| formula | symmetry | case | method | remark | result |
|---|---|---|---|---|---|
| Ni2CuZn8 | C2/m | - | DFT (r2SCAN) | - | plasma frequency 6.66 eV; rms Fermi velocity 8.37 ×10⁵ m/s; resistivity times mean free path 9.95 ×10⁻¹⁶ Ω m²; lowest plasma frequency 6.00 eV; highest plasma frequency 7.44 eV; resistivity times mean free path along best axis 8.84 ×10⁻¹⁶ Ω m² |
| LaTiGe3 | P6_3/mmc | - | HSE06 with spin–orbit coupling | - | undoped Seebeck coefficient (300 K) -10 μV/K; undoped Seebeck coefficient (600 K) -14 μV/K; undoped Seebeck coefficient (900 K) -16 μV/K |
| Zr4GaC3 | P6_3/mmc | - | DFT (r2SCAN) | - | shear modulus 125 GPa; Young's modulus 301 GPa |
| Pt2TiSi | Cmcm | - | DFT (r2SCAN) | - | interband ε2 (3 eV) 17; interband ε2 (5 eV) 9.4 |
| WPt2Cu | P4/mmm | +0.75% biaxial strain in the (100) plane | DFT (r2SCAN) | - | density of states within about 0.2 eV of the Fermi level 0.447 states/eV per atom; mean Fermi velocity 5.721 10⁵ m/s; energy relative to the unstrained cell 2.253 meV/atom; mean in-plane stress, positive in tension 3.248 GPa |
| amorphous Ni75B25 | - | - | DFT (r2SCAN) | a learned potential made the glass | density 8.29 g/cm³ |
| Sr2MgMoO6 double perovskite | P2_1/c | at T = 600 K | DFT (r2SCAN) | - | lattice thermal conductivity within one 100 nm grain (a) 1.7 W/(m K); lattice thermal conductivity within one 100 nm grain (b) 1.7 W/(m K); lattice thermal conductivity within one 100 nm grain (c) 1.6 W/(m K) |
| CaPAsO6 | P312 | - | hybrid DFT (HSE06) | - | mean electron mass 0.56 electron masses |